BaLaNO (Pca21) by PBEsol → unit cell volume 365.8 Å³, number of atoms in the cell 16
Ta2CoZn (#123) by r²SCAN+rVV10 → unit cell volume 58.65 Å³, number of formula units Z 1
RbVF6 (#166) by r2SCAN → volume of the unit cell (hexagonal axes, 24 atoms) 372.8 Å³, volume per atom 15.53 Å³
NaIF2 (#194) by LDA → unit cell volume (Z = 2) 153.5 Å³
Zr2RhP (#38) by AM05 → volume of the unit cell (8 atoms) 137.7 Å³
Ti3Ge (Cmcm) by r2SCAN → volume of the unit cell (16 atoms) 256.5 Å³
BaMgPdSn2 (#129) by r2SCAN → cell volume V (Z = 2) 267.1 Å³
MnFe2 (#63) by r2SCAN → cell volume V (Z = 4) 156.8 Å³, volume per atom 13.07 Å³